DFT results

LaTiTaGe2 in I-4m2 by r2SCAN => unit cell volume 206.8 Å³, number of formula units Z 2, volume per atom 20.68 Å³